Computed values

Calculations on Pr2SnSb4 (Immm) with r²SCAN yield a volume per atom of 31 Å^3/atom.
Calculations on TaBiSr2O6 (Fm-3m, #225) with MGGAC yield a calculated smallest valence-to-conduction band gap at the same k-point of 2.581 eV.
Calculations on AlCr2LaO6 (R3, #146) with HSE06 (remark: not the ground state) yield a volume per atom of 11 Å^3/atom.
Calculations on Ta2WFe (Fm-3m) with r²SCAN yield a mean Ta Bader volume of 14.7 Å^3, a mean W Bader volume of 19.5 Å^3 and a mean Fe Bader volume of 13.7 Å^3.
With HSE06 + spin-orbit coupling, we obtain for CB electrons in CuMgP (Pnma, #62) a max. power factor/τ (T = 300 K) of 4.7 ×10¹⁰ W/(m K² s), a max. power factor/τ (T = 600 K) of 13 ×10¹⁰ W/(m K² s) and a max. power factor/τ (T = 900 K) of 26 ×10¹⁰ W/(m K² s).
With SCAN, we obtain for HfSn2GeO6 (R3, #146) a calculated E_gap of 2.3 eV.
With r²SCAN, we obtain for A15 trimolybdenum silicide a superconducting pairing gap of 0.12 meV, a London penetration depth λL of 40 nm, a coherence length in the superconducting state of 820 nm, a phonon-enhanced Sommerfeld coefficient of 5.9 mJ/(K² mol of formula units), a density of states at the Fermi level for both spins of 0.44 per eV per atom and an unscreened plasma frequency of 5.8 eV.
Calculations on Pd12NbZrSb2 (I4/mmm, #139) with r2SCAN+SOC yield an average DOS within approximately ±0.4 eV of the Fermi level of 0.461 states/eV per atom.
With r²SCAN, we obtain for SnHf6C (R-3, #148) a ⟨q_Bader⟩(Hf) of 0.65 e, a ⟨q_Bader⟩(Sn) of -1.48 e and a ⟨q_Bader⟩(C) of -2.43 e.
Calculations on MgCu2O4 (I4_1/a, #88) (calculated at 600 K) with r²SCAN yield a 50% thermal conductivity accumulation frequency of 79 1/cm and a 90% thermal conductivity accumulation frequency of 335 1/cm.
With r²SCAN, we obtain for Rh6Mn5Ge (Immm, #71) a ρ × λ (worst axis) of 50.4 ×10⁻¹⁶ Ω m².
Calculations on Sn4Mn4Nd3 (Immm, #71) with r²SCAN yield a mean Nd Bader volume of 22.0 Å^3, a mean Mn Bader volume of 17.4 Å^3 and a mean Sn Bader volume of 31.5 Å^3.
With r2SCAN+rVV10 with HSE06 band edges, we obtain for R-3m MgCN2(01-12) on Pm-3m Ca3BiN(100) a valence band offset of the film with respect to the substrate of -3.46 eV and a conduction band offset of the film with respect to the substrate of 0.858 eV.
With r2SCAN + spin-orbit coupling, we obtain for p-type transport in AgCN4H4 (P-1, #2) a max. power factor/τ (T = 300 K) of 9.5 ×10¹⁰ W/(m K² s), a max. power factor/τ (T = 600 K) of 19 ×10¹⁰ W/(m K² s) and a max. power factor/τ (T = 900 K) of 25 ×10¹⁰ W/(m K² s).
With r2SCAN+rVV10, we obtain for RbSrTaSe4 (P21/m) a volume per atom of 32 Å^3/atom.
Measurements on SnS (Pnma) find a static permittivity of 32 (orthorhombic, distorted NaCl). With r2SCAN+D3, we obtain for α-tin monosulfide an ε(0) of 27.
Calculations on the (11-20) facet of WC-type zirconium monosulfide with r2SCAN+rVV10 yield a surface energy γ of 2.1 J/m2.
With r2SCAN+U+rVV10 shifted to the HSE06 gap, we obtain for MoCu2TlCl8 (P-1, #2) a calculated absorption onset energy minus bandgap of 0.05 eV, an absorption threshold for vertical transitions at α = 10 μm⁻¹ of 0.93 eV, an α at 589 nm (direct transitions only) of 4.6 per μm and a maximum theoretical PV efficiency for a 0.5-micrometer-thick absorber (direct absorption only) of 25.2 %.
With r²SCAN, we obtain for Mg2Pd3Ga2 (C2/m) an intraband plasma frequency of 5.77 eV, a Fermi-surface rms average of vF of 8.69 ×10⁵ m/s, a product of resistivity and mean free path of 13.5 ×10⁻¹⁶ Ω m², a lowest plasma frequency ωp of 4.92 eV, a maximum Drude plasma frequency of 6.49 eV and a resistivity scaling figure of merit ρλ for the best axis of 11.1 ×10⁻¹⁶ Ω m².
Calculations on Mo4ThRb4O16 (C2/c, #15) with r²SCAN yield an electron effective mass m* of 15.00 mₑ.
With strained cells' stresses (r2SCAN+rVV10), we obtain for Cd2ZnSe3 (Cc) a longitudinal elastic constant cl (input to AMSET) of 83 GPa.
Calculations on Sb-121 Moessbauer spectrometry of AuAg4Sb (Pm, #6) with r²SCAN yield an antimony isomer shift referenced to InSb of -2.69 mm/s, an electric quadrupole interaction parameter eQV_zz for antimony of -4.28 mm/s, a main component Vzz of the EFG tensor at Sb of 9.75 ×10²¹ V/m² and an asymmetry parameter of the electric field gradient at Sb of 0.37.
Calculations on GaMo2Ti3 (Cmmm, #65) with r²SCAN yield a mean Ti Bader volume of 10.7 Å^3, a mean Mo Bader volume of 21.1 Å^3 and a mean Ga Bader volume of 20.2 Å^3.
With r²SCAN, we obtain for Pt9Ho2Ge3 (C2/c, #15) an intraband plasma frequency of 1.87 eV, a Fermi-surface rms average of vF of 2.66 ×10⁵ m/s, a product of resistivity and mean free path of 41.7 ×10⁻¹⁶ Ω m², a lowest plasma frequency ωp of 1.49 eV, a maximum Drude plasma frequency of 2.08 eV and a resistivity scaling figure of merit ρλ for the best axis of 35.2 ×10⁻¹⁶ Ω m².